Simulation summary

trigonal ZrCo₈Zn₃ in P3m1 / DFT-r2SCAN / site-projected magnetic moment of Zr -0.38 Bohr magnetons
TiCo2Cu in P4/mmm / DFT-r2SCAN / site-projected magnetic moment of Ti -0.50 Bohr magnetons / site-projected magnetic moment of Co 0.91 Bohr magnetons
orthorhombic Sr₈Ca₂Ag in Immm / DFT-r2SCAN / site-projected magnetic moment of Ca 0.05 Bohr magnetons / site-projected magnetic moment of Ag 0.03 Bohr magnetons
MgFeTiO4 in P41 / r2SCAN+U / site-projected magnetic moment of Fe 3.44 Bohr magnetons / site-projected magnetic moment of Ti 0.05 Bohr magnetons
monoclinic Cr₃Se₂S₂ in C2/m / DFT-r2SCAN / site-projected magnetic moment of Se -0.12 Bohr magnetons / site-projected magnetic moment of S -0.10 Bohr magnetons
trigonal LiMn₃S₄F₂ in P-3m1 / r2SCAN+rVV10 / site-projected magnetic moment of F 0.09 Bohr magnetons
monoclinic Cs₂Na₂NpSe₄ in C2/m / r2SCAN+rVV10 / site-projected magnetic moment of Np 3.10 Bohr magnetons
orthorhombic Ba₂SrAlSi₂ in Ibam / DFT-r2SCAN / site-projected magnetic moment of Ba 0.08 Bohr magnetons / site-projected magnetic moment of Sr 0.06 Bohr magnetons